Q: What does PET-MAD-S 1.6+D3(BJ) (machine-learned potential) give for TiF2 (space group R3m)?
A: The volume of the conventional unit cell (hexagonal axes) is 104.6 Å³, the number of formula units Z is 3 and the volume per atom is 11.63 Å³.

Task: estimate the hybrid DFT (HSE06) result for SrLaAgGe (space group F-43m).
Answer: conventional cell volume (16 atoms) 446.3 Å³

Q: What does PET-OMat-S (machine-learned potential) give for BaCuN (space group C2/c)?
A: The cell volume V (36 atoms) is 765.0 Å³ and the volume per atom is 21.25 Å³.

Task: estimate the r2SCAN+U result for CsCrF3 (space group P4/mmm).
Answer: unit cell volume 80.60 Å³, number of atoms in the cell 5 and volume per atom 16.12 Å³